Calculated properties

| Compound | Symmetry | Case | Theory | Remark | Result |
|---|---|---|---|---|---|
| BaCaB12 | Fm-3m | - | r2SCAN meta-GGA | - | mean Bader charge (Ba) 1.43 e; mean Bader charge (Ca) 1.59 e; mean Bader charge (B) -0.25 e |
| InIr2Te3 | #164 | - | r2SCAN+rVV10 | - | permittivity at 633 nm (ε1) 2.3; permittivity at 633 nm (ε2) 18 |
| ThTe2I2(001) surface | #12 | top layer Te, then 2 I, from the bulk band edges | HSE06 hybrid DFT | - | surface ionization energy 5.81 eV |
| C17H16N2 | P-1 | - | r2SCAN+rVV10 | - | mean Bader charge (C) 0.10 e; mean Bader charge (H) 0.05 e; mean Bader charge (N) -1.24 e |
| ZnZr4In5 | #123 | - | DFT-LDA | - | density of states within about 0.2 eV of the Fermi level 0.614 states/eV per atom |
| Cr2Ru2O11 | #167 | - | r2SCAN+U+rVV10 | - | net magnetic moment 0.00 μB per atom |
| EuIrGeH | P4/nmm | - | r2SCAN meta-GGA | - | nearest neighbours (Eu–H) 2.39 Å; nearest neighbours (Ir–Ge) 2.46 Å |
| La6PdIn3 | #11 | - | r2SCAN meta-GGA | - | field gradient Vzz (Pd) 3.77 ×10²¹ V/m²; field gradient's asymmetry (Pd) 0.44; quadrupole coupling size (Pd) 60.2 MHz; highest NQR line (Pd) 17.4 MHz |
| Sb2TeSeBr2 | Pm | - | optB86b-vdW | - | volume 31.5 Å³ per atom |
| Si2N2O | - | Al migration by the interstitial mechanism, orthorhombic, charge +1 | RPA+ on HSE06's orbitals | this method missed its lab check | migration barrier (along [0 0 1]) 0.63 eV |
| TeSe2(111) surface | #12 | top layer half a layer of TeSe2, then TeSe2, from the bulk band edges | HSE06 hybrid DFT | - | surface ionization energy 5.20 eV |
| Ca2Cu4ZnGe3 | P-4m2 | - | r2SCAN meta-GGA | - | unscreened plasma energy of free electrons 5.43 eV; least unscreened plasma energy over polarisations 5.04 eV; lowest plasmon 14.14 eV; plasmonic quality −ε1/ε2 at 633 nm 0.81; sunlight absorbed by an opaque piece 34 %; daylight through a 10 nm film 38 % |
| Cs2NaNbSe4 | I-42m | - | DFT (PBEsol) | - | density 4.285 g/cm³; mean distance to the nearest neighbour 2.757 Å; lattice constant a 8.581 Å; lattice constant c 7.344 Å; mean distance from the Cs site to its 14 nearest neighbours 3.881 Å |
| TiTa3V2N6 | #155 | - | r2SCAN meta-GGA | - | density of states within about 0.4 eV of the Fermi level 0.336 states/eV per atom |
| WPdNi2Ge2 | P4mm | - | SevenNet-0 (machine-learned potential) | - | lowest optical phonon at the zone centre (negative if imaginary) 34.41 cm⁻¹ |
| Y4CTe2S | #10 | - | r2SCAN meta-GGA | - | states at Fermi level with spin-orbit coupling 0.33 per eV per atom |
| VMn2Co3 | #65 | - | r2SCAN + SOC | - | spin magnetisation 1.62 T |
| Ba3CS | #2 | compare: mixture | LDA against the same mixture relaxed again | - | energy in LDA above the mixture of its competing phases 56 meV per atom |
| AuZn | #10 | - | r2SCAN meta-GGA | - | states at Fermi level with spin-orbit coupling 0.23 per eV per atom |
| K5H3F2 | #12 | - | r2SCAN + SOC | - | valence spin splitting 0.00 meV; valence spin splitting coefficient α 0.00 eV Å; conduction spin splitting 0.00 meV; conduction spin splitting coefficient α 0.00 eV Å |
| SrSc5In3 | #193 | - | r2SCAN meta-GGA | - | magnon bandwidth 246 meV |
| Sr3CoRuO6 | #15 | - | r2SCAN+U | - | field gradient Vzz (Co) -5.59 ×10²¹ V/m²; field gradient's asymmetry (Co) 0.78; quadrupole coupling size (Co) 56.8 MHz; highest NQR line (Co) 11.4 MHz; field gradient Vzz (Ru) 11.9 ×10²¹ V/m²; field gradient's asymmetry (Ru) 0.18 |
| Cu2SbBr6 | #12 | - | r2SCAN+U+rVV10 | - | states at Fermi level with spin-orbit coupling 0.42 per eV per atom |
| BaAu4Al8Ge | #99 | - | r2SCAN meta-GGA | - | states at the Fermi level per eV per atom of its element (Ba 5d) 0.42; states at the Fermi level per eV per atom of its element (Au 5d) 0.054; states at the Fermi level per eV per atom of its element (Al 3p) 0.25; states at the Fermi level per eV per atom of its element (Ge 4s) 0.022; states at the Fermi level per eV per atom of its element (Ge 4p) 0.25 |
| BaCd | #221 | - | revTPSS | - | volume 36.7 Å³ per atom |
| Cu4Ge11Te13(203) surface | #8 | - | r2SCAN meta-GGA | perhaps lowered by a distortion | surface energy 0.25 J/m² |
| Mg2GeS4 | #62 | H_{i}, Δμ at the growth limit of lowest defect ΔHf | r2SCAN with HSE06 band edges | - | formation energy with Fermi level at valence band top (charge +1) -0.25 eV; formation energy with Fermi level at valence band top (charge 0) 2.28 eV; formation energy with Fermi level at valence band top (charge -1) 4.33 eV; formation energy with Fermi level at valence band top (charge -2) 8.10 eV; formation energy with Fermi level at valence band top (charge -3) 11.36 eV |
| C2H8Cl2MnN4O2 | #45 | - | r2SCAN+rVV10 shifted to the HSE06 gap | - | refractive index at 589 nm (along a) 1.67; refractive index at 589 nm (along b) 1.65; refractive index at 589 nm (along c) 1.60 |
| Ag2PdAuSn2 | P4/nmm | - | DFT (PBEsol) | - | density of states within about 0.4 eV of the Fermi level 0.327 states/eV per atom |
| orthorhombic zinc tantalate | - | temperature: 600 K | r2SCAN meta-GGA | - | cubic forces at classical thermal displacements percent of harmonic 20; four phonon percent of heat carrying phonons scattering 16; tunnelling percent of conductivity 43 |
| Li5MgZnAs3 | Cm | - | ensemble Monte Carlo (on r2SCAN's valleys corrected by HSE06) | - | fall of the electrons' velocity between the field of its maximum and twice that field 16 %; maximum drift velocity of electrons 1.04 10⁷ cm/s; field at which electrons reach 90% of their maximum velocity 100 kV/cm; electron mobility along the field by Monte Carlo 140 cm²/(V s); mean energy of electrons at 100 kV/cm 0.110 eV; mean velocity of electrons over their first 50 nm at 100 kV/cm 0.91 10⁷ cm/s |
| CIn4Cl6O | #160 | - | HSE06+D3 | - | calculated band gap 2.86 eV |